First-principles data

Within r2SCAN, ZrCuSiAs-type SmMnAsO is found to have a mass density of 6.84 g/cm³ and a ΔE vs. competing phases of -110 meV/atom.
Within r2SCAN, the (10-11) surface of Ca3N2 [R-3c] (ending in Ca over N, Ca and N) is found to have a specific surface energy of 1.30 J m⁻².